Simulation summary

## U3B2C4 (Immm, #71)
r²SCAN results
net magnetic moment μ: 0.37 μB per atom

## Co4AlSi3 (R3)
r²SCAN results
remark: the magnetic order is undecided
net magnetic moment μ: 0.00 μB per atom

## AgNbO3 (R3c)
HSE06 results
net magnetic moment μ: 0.00 μB per atom

## TbCu4Au (F-43m)
PBEsol results
net magnetic moment μ: 1.00 μB per atom

## KYbSiS4 (P2_1, #4)
revPBE results
remark: in its own antiferromagnetic order
net magnetic moment μ: 0.00 μB per atom

## TiNb2Te6 (C2/m, #12)
vdW-DF-cx results
net magnetic moment μ: 0.00 μB per atom

## Mn2VF6 (P42/mnm)
r2SCAN+U results
net magnetic moment μ: 0.00 μB per atom

## RbNpVBr6 (P-31c, #163)
r2SCAN+U results
net magnetic moment μ: 0.78 μB per atom

## Fe2Co9Pd (P3m1, #156), +1% [0001] uniaxial strain
r²SCAN results
net magnetic moment μ: 1.77 μB per atom

## Zr2Co5GaB2 (P4/mbm, #127)
r²SCAN results
net magnetic moment μ: 0.00 μB per atom

## AgRhS2 (R-3m)
r2SCAN+rVV10 results
net magnetic moment μ: 0.00 μB per atom

## α-Hf2O(PO4)2
r2SCAN+rVV10 results
net magnetic moment μ: 0.00 μB per atom